Compound, Space group, Functional, Photon energy at which the direct absorption coefficient reaches 1 μm⁻¹ [eV], Theoretical onset energy in excess of the band gap Eg [eV], Photon energy at which the direct absorption coefficient reaches 10 μm⁻¹ [eV], α_dir(589 nm) [per μm], η_max of an ideal 0.5 μm thick solar cell (direct transitions only) [%]
Al₄O₇Zn, C2/c, r²SCAN shifted to the HSE06 gap, 5.95, 0.10, 7.11, 0.00, 0.0